Calculated properties

Compound & Symmetry & Method & Result \\
\hline
tetragonal Os$_{2}$BaRb$_{2}$O$_{7}$ & I4/mmm, No. 139 & DFT (r2SCAN) & unit cell volume (Z = 2) 349.7 Å³ \\
tetragonal CdScAl$_{2}$ & I4/mmm, No. 139 & DFT (PBEsol) & unit cell volume 292.8 Å³; number of atoms in the cell 16 \\
cubic ordered Sr$_{0.5}$Ca$_{0.5}$SnO$_{3}$ & Fm-3m, No. 225 & MACE-MPA-0 (machine-learned potential) & unit cell volume (40 atoms) 546.7 Å³ \\
triclinic NaS & P-1, No. 2 & hybrid DFT (HSE06) & unit cell volume 99.49 Å³; number of atoms in the cell 4 \\
CaB2C2 & I4/mcm & DFT (r2SCAN) & unit cell volume 211.2 Å³; number of atoms in the cell 20 \\
trigonal Zn$_{2}$CaAs$_{2}$ & P-3m1, No. 164 & PET-MAD-S 1.6 (machine-learned potential) & unit cell volume 104.2 Å³; number of atoms in the cell 5; volume per atom 20.83 Å³ \\
monoclinic VBiO$_{4}$ & Cc, No. 9 & DFT (PBE) & unit cell volume 412.1 Å³; number of formula units Z 4 \\
MgSn2S2Se & I4/mmm & DFT (PBEsol) & unit cell volume (Z = 2) 274.7 Å³; volume per atom 22.89 Å³ \\
monoclinic InSe$_{2}$ & C2/m, No. 12 & HSE06+D3(BJ) & unit cell volume 298.0 Å³; number of formula units Z 4 \\
Pb2ZnI6 & P3m1 & DFT (LDA) & unit cell volume (9 atoms) 322.6 Å³; volume per atom 35.84 Å³ \\
rhombohedral Hg$_{8}$Sm$_{3}$ & R-3m, No. 166 & r2SCAN+rVV10 & unit cell volume (hexagonal axes) 780.8 Å³; number of atoms in the cell 33 \\
tetragonal Ru$_{3}$MnNb$_{2}$ & P4/mmm, No. 123 & MACE-MPA-0 (machine-learned potential) & unit cell volume 92.52 Å³; number of formula units Z 1; volume per atom 15.42 Å³ \\
tetragonal TeO$_{2}$ & P4$_{2}$/mbc, No. 135 & HSE06+D3(BJ) & unit cell volume 376.6 Å³; number of atoms in the cell 24 \\
tetragonal CdPb$_{4}$Se$_{5}$ & I4/mmm, No. 139 & GFN1-xTB (tight binding) & unit cell volume (Z = 2) 518.7 Å³; volume per atom 25.94 Å³ \\
tetragonal ordered Hf$_{0.5}$Ti$_{1.5}$Sb & I4mm, No. 107 & DFT (r2SCAN) & unit cell volume 234.5 Å³; number of atoms in the cell 12; volume per atom 19.54 Å³ \\
tetragonal AgIr$_{3}$Ti$_{8}$ & P4/mmm, No. 123 & DFT (LDA) & unit cell volume (12 atoms) 179.4 Å³ \\